DFT results

Within derived from the RPA on formation and cohesion (on r2SCAN's orbitals), Cu1 La1 Nb2 O7 (P4/mmm) is found to have a random-phase approximation (RPA) formation energy E_f normalized per O atom of -4.25 eV.